ordered YSe0.5S0.5 (R3m, No. 160)
functional: r2SCAN
Im ε_inter at ħω = 3 eV: 2.7
Im ε_inter at ħω = 5 eV: 5.8